{"compound": "CuIn3P2S2", "space_group": "P-4m2", "method": "r2SCAN + spin-orbit coupling", "remark": "The undoped crystal's own electrons and holes change the coefficient by 10 μV/K or more up to 10¹⁸ per cm³ at 300 K, up to 10¹⁹ at 600 K and up to 10²⁰ at 900 K, and the second set's often at heavier doping and lower temperature too. Those values, of which some even have their sign reversed, hang on the gap, and on giving electrons and holes the same relaxation time. r2SCAN usually makes a gap too narrow. HSE06 gives these bands a gap of 1.02 eV", "thermopower S (undoped, a direction, 300 K) [μV/K]": -375, "thermopower S (undoped, a direction, 600 K) [μV/K]": -184, "thermopower S (undoped, a direction, 900 K) [μV/K]": -132, "undoped thermopower at 600 K with ∇T along c [μV/K]": -217, "undoped thermopower at 900 K with ∇T along c [μV/K]": -169}